{"compound": "orthorhombic Hf3S4", "space_group": "Cmmm", "method": "DFT-r2SCAN", "L*": 83, "CIELAB red-green coordinate a*": -4, "b*": 28, "CIELAB chroma C*": 29}
{"compound": "triclinic zinc hydroxide phosphate (Zn2(PO4)(OH))", "space_group": "P-1", "system": "(001) face", "method": "DFT-r2SCAN", "surface formation energy [J m-2]": 0.30}
{"compound": "triclinic C10H16BrN2O2S4Sb", "space_group": "P-1", "method": "r²SCAN+rVV10", "average Bader charge of Br [e]": -0.63}
{"compound": "hexagonal ordered WSe1.5S0.5", "space_group": "P-6m2", "system": "neutral selenium monovacancy, site 2g at 0 0 0.19, Se-rich", "method": "r²SCAN+rVV10", "energy of formation with atoms fixed at their unrelaxed positions [eV]": 3.26, "ΔM_net [μB]": 0.0}
{"compound": "hexagonal ordered Ba1.5Sr1.5SbN", "space_group": "P63/mmc", "system": "nitrogen monovacancy", "method": "r²SCAN+rVV10 with HSE06 band edges", "remark": "further charges may be stable", "ZPL energy for hole capture by the +1 charge state [eV]": 1.08, "relaxation energy for hole capture in charge state +1 [eV]": 0.21, "mean phonon energy of the q → q + 1 hole-capture transition with q = +1 [meV]": 27, "S (Huang–Rhys, lower bound) for h⁺ capture at q = +1": 7.7, "classical NMP hole-capture barrier (initial charge state +1) [eV]": 0.90, "emission maximum assuming radiative hole capture by a center of charge +1 [eV]": 0.87}
{"compound": "Ba3Np2PuO9", "space_group": "C2/m", "method": "DFT-r2SCAN", "convex hull distance ΔE_hull [meV per atom]": 30, "E_coh [eV atom⁻¹]": 6.28, "calculated density [g/cm^3]": 8.20, "formation energy with SOC [eV atom⁻¹]": -3.367}
{"compound": "rhombohedral triberyllium dinitride (Be3N2)", "space_group": "R3m", "system": "temperature: 300, bands: hse06, carriers: electrons, doping: 19", "method": "AMSET without the carriers' screening of phonons (r²SCAN's bands fitted to HSE06's, with spin-orbit coupling)", "Seebeck coefficient calculated with AMSET at 300 K and an electron concentration of 10¹⁹ cm⁻³ [μV K⁻¹]": -231, "maximum n-type power factor at 300 K (AMSET) [μW/(cm K²)]": 18.0, "(S²σ)_max along the best-performing axis (n-type, T = 300 K, AMSET) [μW/(cm K²)]": 21.1, "ratio of the maximum n-type power factor along the best axis to the worst-axis power factor at the same carrier concentration (AMSET, 300 K)": 1.3, "maximum figure of merit zT under electron doping at 300 K using an assumed lattice thermal conductivity": 0.49}
{"compound": "orthorhombic Fe2Ir5", "space_group": "Immm", "method": "DFT-PBEsol", "remark": "not the ground state", "D(E) averaged from about 0.2 eV below to about 0.2 eV above EF [states/eV per atom]": 1.040, "spin polarization ratio near the Fermi energy [%]": -7.55, "largest atomic spin magnetic moment [μB]": 2.133}